r²SCAN run on C14 FeBe2 [#194] finished: vibrational entropy (50 K) = 0.6 J/(mol K), vibrational entropy (100 K) = 5.1 J/(mol K), vibrational entropy (200 K) = 22.2 J/(mol K), vibrational entropy (298 K) = 39.9 J/(mol K), vibrational entropy (600 K) = 81.9 J/(mol K), vibrational entropy (1000 K) = 117.6 J/(mol K)